Simulation summary

r2SCAN+rVV10 with HSE06 band edges gives the Cu2HgSiTe4(001) (I-42m)/Mg2Ge(110) (Fm-3m) heterointerface a valence offset (film less substrate) of -0.49 eV and a conduction offset (film less substrate) of -0.22 eV.

a dielectric-dependent hybrid with spin–orbit coupling predicts that the Sr0.5Ca0.5HfO3/KNbO3 heterojunction, strained to Sr0.5Ca0.5HfO3 (001) (remark: this method failed a lab check: barrier for electrons) has an electron barrier from the first layer into the second of -3.06 eV.

DFT-r2SCAN gives SnZnCaAs2 (Cmc21, orthorhombic) a nearest neighbours (Zn–As) of 2.50 Å, a nearest neighbours (Sn–As) of 2.74 Å and a nearest neighbours (Ca–As) of 3.00 Å.

r2SCAN+D3(BJ) gives Ni3GeS2 (P63/mmc, hexagonal) a density of states within about 0.4 eV of the Fermi level of 0.725 states/eV per atom.

optB88-vdW gives IrMo (P4/mmm, tetragonal) (remark: without LO-TO splitting) a top optical phonon of 162 cm⁻¹.

DFT-r2SCAN predicts that Pt2Ni8Si (C2/m, monoclinic) has a states at the Fermi level of 0.95 per eV per atom.

DFT-r2SCAN predicts that W2ZnCuO8 (P1, triclinic) has a switching barrier upper bound of 256 meV/atom, a polar well depth upper bound of 98.9 meV/atom, an ideal switching field upper bound of 147 MV/cm and a non-polar reference's energy above the crystal of 98.9 meV/atom.

DFT-r2SCAN gives Mg4PdAg2 (R-3m) a field gradient Vzz (Pd) of -0.80 ×10²¹ V/m², a field gradient's asymmetry (Pd) of 0.00, a quadrupole coupling size (Pd) of 12.8 MHz, a highest NQR line (Pd) of 3.84 MHz, a field gradient Vzz (Ag) of -1.27 ×10²¹ V/m² and a field gradient's asymmetry (Ag) of 0.00.

r2SCAN shifted to the HSE06 gap gives NbCuO3F (P-1, triclinic) an onset of direct absorption at 1 per μm of 4.20 eV, a calculated onset above band gap of 0.18 eV, an onset of direct absorption at 10 per μm of 4.30 eV, a direct absorption at 589 nm of 0.00 per μm and an efficiency of an ideal solar cell 0.5 μm thick by direct absorption of 0.0 %.

DFT-r2SCAN gives TiPd (P4/mmm) an elastic constant (C11) of 283 GPa, an elastic constant (C12) of 69.9 GPa, an elastic constant (C13) of 134 GPa, an elastic constant (C33) of 257 GPa, an elastic constant (C44) of 81.6 GPa and an elastic constant (C66) of 28.0 GPa.

DFT-r2SCAN gives scheelite-type ScVO4 (I41/a) a hole mass (in the ab plane) of 1.9 m_e and a hole mass (along c) of 40 m_e.

r2SCAN+U+rVV10 predicts that In3MnTl3Br8 (R-3m, rhombohedral) has a Neel temperature of 0.33 K, a mean field temperature of 0.97 K and a Curie Weiss temperature of -2.9 K.

DFT-HSE06 predicts that CuTaTi (P4/nmm, tetragonal) (at 9 GPa) has a lowest optical phonon at the zone centre (negative if imaginary) of 110.0 cm⁻¹.

MVS predicts that IrCsTe2 (R-3m, rhombohedral) (+0.75% uniaxial strain parallel to [0001]) has a calculated smallest direct gap of 1.712 eV.

r2SCAN+U predicts that Be4CuO5 (C2, monoclinic) (remark: without LO-TO splitting) has a top optical phonon of 837 cm⁻¹.

r2SCAN+rVV10 gives C16H17ClO6 (C2, monoclinic) an energy above hull of 221 meV/atom, a cohesive energy of 4.87 eV/atom and a density of 1.52 g/cm³.

r2SCAN+U gives RbMnN3O6 (R3, rhombohedral) a largest spin moment within a sphere of 4.38 μB.

DFT-r2SCAN predicts that W2HfN4 (Pnnm, orthorhombic) has a bulk modulus of 280 GPa.

DFT-HSE06 predicts that Cl_C-P_C in 4H-SiC (P63mc, hexagonal) (remark: shallow levels aren't counted) has a lowest stable charge of -1 e.

r2SCAN with HSE06 band edges gives the point defect V_O in Pr4Na5Si4O16F (I-4, tetragonal) (Wyckoff position 8g (0.2, 0.77, 0.05), chemical potential limit giving the lowest defect formation energy) (remark: further charges may be stable) a formation energy with Fermi level at valence band top (charge +2) of -6.36 eV, a formation energy with Fermi level at valence band top (charge +1) of -2.45 eV and a formation energy with Fermi level at valence band top (charge 0) of 1.04 eV.

DFT-r2SCAN gives stillwellite-type LaGeBO5 (P31, trigonal) (T/K = 300) a lattice thermal conductivity within one 100 nm grain (a) of 1.8 W/(m K), a lattice thermal conductivity within one 100 nm grain (b) of 1.8 W/(m K) and a lattice thermal conductivity within one 100 nm grain (c) of 3.8 W/(m K).

r2SCAN+rVV10 gives C20H16N6O8S2 (P-1) a mean electron mass of 30.00 electron masses.

DFT-r2SCAN gives AuPd2La2 (Cmmm, orthorhombic) a shear modulus of 17.7 GPa, a Young's modulus of 49.4 GPa, a Poisson ratio of 0.40, a density of 9.55 g/cm³, a hydrostatic bulk modulus of 80.4 GPa and a universal anisotropy index of 2.3.

r2SCANh gives TiBe12 (I4/mmm) a lattice constant a of 7.327 Å and a lattice constant c of 4.131 Å. In experiments on it, a = 7.36, c = 4.195 Å (ThMn12 type).

r2SCAN+rVV10 predicts that Gd2Rb2Te3S (P3m1, trigonal) has a band centre from the valence band top (filled shells, Te 5s) of -10.04 eV, an electrons per atom (filled shells, Te 5p) of 4.8, a band centre from the valence band top (filled shells, Te 5p) of -1.65 eV, an electrons per atom (filled shells, S 3p) of 4.9 and a band centre from the valence band top (filled shells, S 3p) of -2.57 eV.

r2SCAN+rVV10 predicts that LaHICl (P63mc) has a mean on site force constant (La) of 155 N/m, a mean on site force constant (H) of 51 N/m, a mean on site force constant (I) of 64 N/m and a mean on site force constant (Cl) of 61 N/m.

DFT-r2SCAN gives a (201) slab of Y5BS4 (C2/m, monoclinic) a surface energy of 1.01 J/m².

DFT-r2SCAN predicts that Cr2Pd9Sb (P4/mmm) has a nearest neighbours (Cr–Pd) of 2.73 Å, a nearest neighbours (Pd–Pd) of 2.75 Å and a nearest neighbours (Pd–Sb) of 2.80 Å.

DFT-r2SCAN gives GaAg3Sc4 (R-3m, rhombohedral) a states at the Fermi level of 0.71 per eV per atom.

r2SCAN+rVV10 predicts that InCdPS (R3m, rhombohedral) has a rms displacement along one axis at 298 K (Cd) of 0.128 Å, a rms displacement along one axis at 298 K (In) of 0.109 Å, a rms displacement along one axis at 298 K (P) of 0.104 Å and a rms displacement along one axis at 298 K (S) of 0.112 Å.

DFT-r2SCAN predicts that SnCuHf (P63mc, hexagonal) has a resistivity at 300 K of 32.0 μΩ cm.

DFT-r2SCAN predicts that wolframite-type MoNiO4 has a volume of 10.5 Å³ per atom.